Calculated properties

Within r²SCAN, K2AlGaSe4 [C2] (C2 order with 33% unlike pairs) is found to have a formation energy of -1.2 eV per atom.
NiInSb [F-43m, cubic] was studied in RPA@r²SCAN, where its formation energy equals -0.2 eV per atom.
Within rVV10, MnCa₂O₃Br [P4/nmm, tetragonal] (remark: not the ground state) is found to have a formation energy of -2.5 eV per atom.
SmCsSiS₄ [P2₁2₁2₁, orthorhombic] was studied in r²SCAN, where its formation energy equals -1.7 eV per atom.
Within GGA-PBEsol, MgPdSr [P-6m2, hexagonal] is found to have a formation energy of -0.4 eV per atom.
Within HSE, Lu₃MgO [Pm-3m, cubic] is found to have a formation energy of -1.1 eV per atom.
LiLaSrSSe₂ [Cmcm, orthorhombic] was studied in HSE, where its formation energy equals -2.1 eV per atom.
Within r²SCAN+U, Cu₂LuO₄ [I4₁/a, tetragonal] is found to have a formation energy of -1.9 eV per atom.
Within r²SCAN, Ta₅Si [Cmmm, orthorhombic] is found to have a formation energy of -0.2 eV per atom. When Ta5Si (phase not stated) is measured, the formation enthalpy is -135 kJ/mol, or -0.234 eV/atom (298 K).
RbH₂S₃ [P1, triclinic] was studied in r²SCAN+rVV10, where its formation energy equals -0.5 eV per atom.
Within r²SCAN, Sn₄ZnMo [I4/mcm, tetragonal] is found to have a formation energy of 0.1 eV per atom.
ScYN₂ [Cmmm, orthorhombic] was studied in GGA-PBEsol, where its formation energy equals -1.9 eV per atom.
Within LDA, KRbO [F-43m, cubic] is found to have a formation energy of -1.3 eV per atom.
Within r²SCAN+U, FeMgP₂O₇ [P-1, triclinic] is found to have a formation energy of -2.6 eV per atom.
Within PET-OMat-S (machine-learned potential), ordered Ta₀.₅Nb₀.₅Te₄ [P422, tetragonal] is found to have a formation energy of -0.3 eV per atom.
BiLiNa₃Cs₂As [Pm, monoclinic] was studied in PET-OMat-S (machine-learned potential), where its formation energy equals -0.4 eV per atom.